PET-OMat-S (machine-learned potential) run on SrSe3 (P-42_1m) finished: bulk modulus = 33 GPa